Computed values

At the HISS level, AgAuCu3In (space group P3m1) shows a calculated band gap of 0.00 eV.
At the r2SCAN+rVV10 level, Rb2Cd2Se2S (space group C2/m) shows an electron density of states mass of 0.24 m_e, an effective density of conduction states at 300 K of 3e+18 per cm³, a distance to the next conduction band of 1.49 eV, a hole mass of 1.2 m_e, a hole density of states mass of 2.8 m_e and an effective density of valence states at 300 K of 1.2e+20 per cm³.
At the DFT (r2SCAN) level, Nb6Mo5Mn (space group Immm) shows a states at the Fermi level per eV per atom of its element (Nb 4d) of 0.46, a states at the Fermi level per eV per atom of its element (Mo 4d) of 0.51 and a states at the Fermi level per eV per atom of its element (Mn 3d) of 0.95.
At the r2SCAN+U level, ZnVSF5 (space group P-1) shows an elastic constant (C24) of -0.8 GPa, an elastic constant (C25) of -4.4 GPa, an elastic constant (C26) of 12.5 GPa, an elastic constant (C34) of -6.5 GPa, an elastic constant (C35) of -11.5 GPa and an elastic constant (C36) of 0.4 GPa.
According to hybrid DFT (HSE06), CsAg2NbBr8 (space group P-1) has a calculated least direct gap of 0.77 eV, a calculated band gap with spin-orbit coupling of 0.76 eV and a calculated least direct gap with spin-orbit coupling of 0.76 eV.
At the MACE-MPA-0 (machine-learned potential) level, TiPtRhZn (space group I-4m2) shows a formation energy of -0.82 eV/atom.
At the DFT (r2SCAN) level, LaTaIr2Al (space group I-4m2) shows a states at the Fermi level per eV per atom of its element (La 5d) of 1.20, a states at the Fermi level per eV per atom of its element (La 4f) of 0.15, a states at the Fermi level per eV per atom of its element (Ta 5d) of 1.57, a states at the Fermi level per eV per atom of its element (Ir 5d) of 0.66 and a states at the Fermi level per eV per atom of its element (Al 3p) of 0.84.
At the r2SCAN+rVV10 level, Na6Cd2O2(O2)3 (space group R3m) shows a shear modulus of 28 GPa and a Young's modulus of 74 GPa.
At the hybrid DFT (HSE06) level, La_Sr in SrTiO3 (space group P4mm) (remark: By its imaginary polar vibration the perfect crystal would distort at 0 K, and these numbers are for the undistorted form) shows a transition level above valence band (+1/0) of 3.36 eV and a transition level below conduction band (+1/0) of 0.00 eV.
According to DFT (r2SCAN), Pr3Ru2Ge2 (space group Pbcm) has a field gradient Vzz (Ru) of 15.1 ×10²¹ V/m², a field gradient's asymmetry (Ru) of 0.44, a quadrupole coupling size (Ru) of 168 MHz and a highest NQR line (Ru) of 48.7 MHz.
At the DFT (r2SCAN) level, Ti4ON3(210) (space group Pm-3m) (top layer TiN (out of Ti2ON), then Ti2N2 and, on the other side, top layer TiO (out of Ti2ON), then Ti2N2) shows a mean surface energy of 2.15 J/m² and a mean tensile surface stress averaged over directions of 2.4 N/m.
According to r2SCAN+rVV10 with HSE06 band edges, Ti5Si3 (10-10) (P6_3/mcm)/Si2N2O (110) (Cmc2_1) (remark: this method failed a lab check: a barrier's change between two metals on one substrate) has an electron barrier of 2.97 eV and a hole barrier of 3.68 eV.
According to DFT (r2SCAN), Hf3C2N (space group Immm) has a shear modulus of 207 GPa and a Young's modulus of 491 GPa.
At the r2SCAN+U+rVV10 level, NaVI4 (space group P-1) shows a hole mass (along a) of 0.45 m_e, a hole mass (normal to the ac plane) of 3.0 m_e and a hole mass (along c) of 31 m_e.
According to r2SCAN+rVV10, a-Sn5Ge26As19Te50 (remark: a learned potential made the glass) has a harmonic heat capacity (100 K) of 0.186 J/(g K), a harmonic heat capacity (150 K) of 0.213 J/(g K), a harmonic heat capacity (200 K) of 0.225 J/(g K), a harmonic heat capacity (250 K) of 0.231 J/(g K), a harmonic heat capacity (300 K) of 0.234 J/(g K) and a harmonic heat capacity (400 K) of 0.238 J/(g K).
At the DFT (r2SCAN) level, La3Pd4Zn2 (space group C2/m) shows a reflectance (450 nm) of 44 %, a reflectance (550 nm) of 44 %, a reflectance (633 nm) of 53 % and a reflectance (650 nm) of 55 %.